formula	theory	remark	result
P-31c Ti6O(10-10) on P63mc ZnO(10-10)	r²SCAN+rVV10 with HSE06 band edges	this method failed a lab check: a barrier's change between two metals on one substrate	electron barrier -0.37 eV; hole barrier 2.90 eV
Gd2BiO2(103) [I4/mmm] on top of RbDyS2(10-14) [R-3m]	r²SCAN+rVV10 with HSE06 band edges	this method failed a lab check: a barrier's change between two metals on one substrate; 4f levels left out	electron barrier 0.377 eV; hole barrier 2.76 eV
Fm-3m Pd(111) on P212121 BaGeO3(001)	r²SCAN+rVV10 with HSE06 band edges	this method failed a lab check: a barrier's change between two metals on one substrate	electron barrier 2.30 eV; hole barrier 3.21 eV
TaC(100)/1L GaS	r²SCAN+rVV10 with HSE06 band edges	this method failed a lab check: a barrier's change between two contacts, against spectra	electron barrier 0.314 eV; hole barrier 2.96 eV
HfRh/GaP(100) interface	r²SCAN with HSE06 band edges	this method failed its lab check	electron barrier 0.94 eV; hole barrier 1.30 eV
Sr-terminated SrHfO3(010) (orthorhombic perovskite structure) with a Ta(110) overlayer	r²SCAN+rVV10 with HSE06 band edges	-	electron barrier 1.23 eV
YAs/CdS(0001) interface	r²SCAN with HSE06 band edges	this method failed a lab check: a barrier's change between two contacts on one III–V crystal; this method failed a lab check: a barrier's change between two nitrides or other such compounds on Si or Ge	electron barrier 0.478 eV; hole barrier 1.69 eV
Fd-3m Bi2Ir2O7(100) on Pnna GeAsSe(001)	r²SCAN+rVV10 with HSE06 band edges	this method failed a lab check: a barrier's change between two metals on one substrate	electron barrier 0.998 eV; hole barrier 1.28 eV
Cu3Al(100) [Pmmn] on top of GaN(110) [F-43m]	r²SCAN+rVV10 with HSE06 band edges	this method failed a lab check: a barrier's change between two metals on one substrate	electron barrier 1.13 eV; hole barrier 1.87 eV
V3Pd on Ge(111)	r²SCAN with HSE06 band edges	this method failed its lab check	electron barrier 0.28 eV; hole barrier 0.38 eV
R-3m Bi(0001) on Fd-3m MgAl2O4(111)	r²SCAN+rVV10 with HSE06 band edges	this method failed a lab check: a barrier's change between two metals on one substrate	electron barrier 3.59 eV; hole barrier 3.68 eV
TiNi3 on ZnO(000-1)	r²SCAN with HSE06 band edges	this method failed its lab check	electron barrier 0.15 eV; hole barrier 2.35 eV